InGa4AlN6 [Pmm2]
functional: PBEsol
conduction-band effective mass: 0.16 m_e

CsLaIn2Cl6 [R3]
functional: r2SCAN+rVV10
conduction-band effective mass: 17.00 m_e

CaCdAsCl [R-3m]
functional: r2SCAN+D3(BJ)
conduction-band effective mass: 0.19 m_e

C4H9N [P21/c]
functional: HSE06+D3
conduction-band effective mass: 1.24 m_e

RbSnP [P3m1]
functional: r²SCAN
conduction-band effective mass: 0.15 m_e

C13H15N3S [Cc]
functional: r2SCAN+rVV10
conduction-band effective mass: 5.50 m_e

Na3ScNp2Se6 [C2/m]
functional: r2SCAN+rVV10
conduction-band effective mass: 0.43 m_e

SrLaInO4 [Pca21]
functional: r²SCAN
conduction-band effective mass: 0.45 m_e